DFT results

melilite-type Ba2CdGe2O7; DFT (r2SCAN); mean atomic volume: 17.3 Å³/atom
rhombohedral BiAlO3 (space group #167); DFT (r2SCAN); mean atomic volume: 10.8 Å³/atom
rhombohedral GaAlO2 (space group #166), -1.2% uniaxial strain along [1-100]; mBEEF; mean atomic volume: 10.3 Å³/atom
orthorhombic HfVAl2N2 (space group #38); MACE-MPA-0 (machine-learned potential); mean atomic volume: 11.9 Å³/atom